Computed values

C15 KBi2 by DFT-r2SCAN => magnetic moment 0.00 μ_B/atom
montroydite (HgO) (Pnma) by r2SCAN+D4 => magnetic moment 0.00 μ_B/atom
LuYAl2O6 (Pmc21, #26) by DFT-r2SCAN => magnetic moment 0.00 μ_B/atom
Heusler ScPd2In (Fm-3m) by DFT-r2SCAN => magnetic moment 0.00 μ_B/atom
SnI2 (C2/m) by r2SCAN+rVV10 => magnetic moment 0.00 μ_B/atom
Li2IrSb (F-43m) by r2SCAN+rVV10 => magnetic moment 0.00 μ_B/atom
Al2SiO4F2 (Cm) by DFT-r2SCAN => magnetic moment 0.00 μ_B/atom
AgHg3Te3I (Cm, #8) by HSE06+D3 => magnetic moment 0.00 μ_B/atom
SrB4O7 (Pmn21) by DFT-r2SCAN => magnetic moment 0.00 μ_B/atom
KBiP2Se6 (P21) by r2SCAN+rVV10 => magnetic moment 0.00 μ_B/atom
LiNi2Al (Fm-3m, #225) by DFT-PBEsol => magnetic moment 0.00 μ_B/atom
Ag2Cu2Ga6O9 (P21/m, #11) by DFT-r2SCAN => magnetic moment 0.00 μ_B/atom
ScNiBe2 (R-3m, #166) by DFT-PBE => magnetic moment 0.00 μ_B/atom
Sr4SbAsO (I4mm, #107) by r2SCAN+rVV10 => magnetic moment 0.00 μ_B/atom
Ba2NiNbO6 (R-3m) by r2SCAN+U => magnetic moment 0.00 μ_B/atom
Cs4UO5 (I4/m, #87) by DFT-PBEsol => magnetic moment 0.00 μ_B/atom
YSCl (R-3m, #166) by DFT-r2SCAN => magnetic moment 0.00 μ_B/atom
EuSO4 (R3m) by r2SCAN+rVV10 (remark: the magnetic order is undecided) => magnetic moment 1.17 μ_B/atom
Li3As (P63/mmc, #194) by DFT-PBE => magnetic moment 0.00 μ_B/atom
PbLa2S4 (I-42d, #122) by DFT-r2SCAN => magnetic moment 0.00 μ_B/atom
double perovskite La2FeCrO6 (P21/c, #14) by DFT-r2SCAN => magnetic moment 0.20 μ_B/atom
Ba2Ca2Bi2O (I4/mmm, #139) by r2SCAN+rVV10 => magnetic moment 0.00 μ_B/atom
paralaurionite (Pb(OH)Cl) by r2SCAN+rVV10 => magnetic moment 0.00 μ_B/atom
KMnSb2 (I4/mmm, #139) by r2SCAN+rVV10 => magnetic moment 0.00 μ_B/atom